Simulation summary

PET-MAD-S 1.6 (machine-learned potential) gives YLuInSc3Pd6 in Imm2 a conventional cell volume of 450.4 Å³, a number of atoms in the cell of 24 and a volume per atom of 18.77 Å³.
GGA-PBEsol gives Ba2PbGeO6 in P2_1 a conventional cell volume of 359.8 Å³, a number of formula units Z of 2 and a volume per atom of 17.99 Å³.
SevenNet-l3i5 (machine-learned potential) gives Cs2K2CdP2 in R-3m a conventional cell volume (hexagonal axes) of 886.2 Å³ and a number of atoms in the cell of 21.
r²SCAN predicts that Ba2PtSi3 in Pmm2 has a conventional cell volume of 153.8 Å³, a number of atoms in the cell of 6 and a volume per atom of 25.64 Å³.
DFT-LDA predicts that calcium fluoride in Fm-3m has a conventional cell volume (Z = 4) of 151.9 Å³.
PET-OMat-S (machine-learned potential) gives In2AlN3 in P3m1 a conventional cell volume (Z = 1) of 85.21 Å³.
GGA-PBEsol gives sodium tantalate in Cmcm a conventional cell volume of 473.6 Å³ and a number of atoms in the cell of 40.
r²SCAN predicts that Mn4PN5 in C2 has a conventional cell volume (40 atoms) of 432.8 Å³ and a volume per atom of 10.82 Å³.
GGA-PBEsol gives scheelite thulium vanadate a conventional cell volume of 272.8 Å³, a number of formula units Z of 4 and a volume per atom of 11.37 Å³.
HSEsol predicts that vanadium(III) chloride in R-3 has a conventional cell volume (hexagonal axes, 24 atoms) of 600.0 Å³.
OFR2 predicts that HgTlInSnI4 in Cm has a conventional cell volume of 590.3 Å³, a number of formula units Z of 2 and a volume per atom of 36.89 Å³.
r²SCAN predicts that Mg3Hg3Zn2S8 in C2/m has a conventional cell volume of 661.7 Å³, a number of atoms in the cell of 32 and a volume per atom of 20.68 Å³.
r²SCAN predicts that RbBiO3 in Pm-3m has a conventional cell volume (5 atoms) of 76.50 Å³.
rigid-ion Morse (force field) predicts that Sc3AlO6 in Cm has a conventional cell volume of 227.9 Å³ and a number of atoms in the cell of 20.
optPBE-vdW predicts that IrCuZn6 in Pmm2 has a conventional cell volume (8 atoms) of 114.4 Å³.
r²SCAN predicts that Li5Ni2Co3O10 in P-1 has a conventional cell volume of 162.0 Å³ and a number of formula units Z of 1.